Computed values

| crystal | symmetry | method | remark | magnetic moment [μB/formula unit] |
|---|---|---|---|---|
| CeOs4P12 | Im-3 | r2SCAN meta-GGA | in its own antiferromagnetic order | 0.00 |
| Co4Ni | Immm | r2SCAN meta-GGA | - | 8.10 |
| BaTi5O11 | P21/c | HSE06 hybrid DFT | - | 0.00 |
| MgSc(CN2)N | P21/m | r2SCAN meta-GGA | - | 0.00 |
| GdMo4C4 | I4/m | r2SCAN meta-GGA | - | 0.00 |
| Rb2WAs2 | Ibam | r2SCAN meta-GGA | - | 0.00 |
| La3Ga5VO14 | P321 | PBE+U | another spin order may be lower | 0.99 |
| MoCo5RhGa | Pmmm | DFT (PBEsol) | - | 0.37 |
| La3RhSe2 | Immm | r2SCAN meta-GGA | - | 0.00 |
| Pd2PtCu | Cmmm | DFT (PBEsol) | - | 0.00 |
| OsOBr2 | Immm | r2SCAN+rVV10 | - | 0.00 |
| VMo3O6 | R3 | r2SCAN+U+rVV10 | - | 1.0 |
| BaZr2O5 | Cmmm | r2SCAN meta-GGA | - | 0.00 |
| Mn3Cd3As2Te3 | Imm2 | r2SCAN+rVV10 | the magnetic order is undecided | 5.00 |
| Pb12O17 | P1 | r2SCAN meta-GGA | - | 0.00 |
| La3RhSb | Pnma | r2SCAN+rVV10 | - | 0.00 |
| AgMoO2F4 | C2/m | r2SCAN+U | - | 1.00 |
| TlCuRhCl6 | C2 | r2SCAN+U+rVV10 | - | 0.00 |
| SrCo2Sn2O8 | P1 | r2SCAN meta-GGA | another spin order may be lower | 8.00 |
| BaCa2V2O8 | P-3 | r2SCAN+U | - | 0.00 |
| NdZr3Ta2 | P4/nmm | r2SCAN meta-GGA | 4f moments left out | 0.00 |
| Sr2Ag4Nb3O10 | P-42m | r2SCAN+rVV10 | - | 0.00 |
| SrFeOsO6 | P312 | LDA+U | doubtful | 4.05 |
| Ba2Si | P-62m | r2SCAN meta-GGA | - | 0.00 |